According to DFT-HSE06, CsHIBr (space group Pm, No. 6) has a calculated E_g of 4.95 eV.